DFT results

[r2SCAN meta-GGA] fcc gold, Au-vacancy-assisted migration of Au-site Ge: 3D migration barrier = 0.35 eV, highest transition state energy for dopant hopping = 0.14 eV, E_a for diffusion = 0.64 eV, vacancy formation energy = 0.46 eV, binding energy between a solute atom and a vacancy (positive if favourable) = 0.17 eV; vs measured: Au (phase not stated): activation energy of diffusion = 145 kJ/mol (for Ge, 1010 to 1287 K, radiotracer)